Simulation summary

Formula, Space group, System, Functional, Result
HgGaTeI, "P3m1, #156", "freestanding sheet, layer count 2", r2SCAN+rVV10, energy of cleavage 0.27 J/m²
NbOF3, "Cmcm, #63", "interstitial hydrogen atom (H(i)), at the chemical potential limit most favorable to the defect", r2SCAN+rVV10 with HSE06 band edges, "formation energy (charge +1, Fermi level at VBM) -3.19 eV"
SrIr2In3, "Cmcm, #63", 193Ir Mössbauer spectroscopy, DFT-r2SCAN, δ(Ir) relative to metallic Ir -0.78 mm/s
diamond-cubic Si, -, "migration of the sodium interstitial, charge state +1", DFT-HSE06, 3D migration barrier 1.18 eV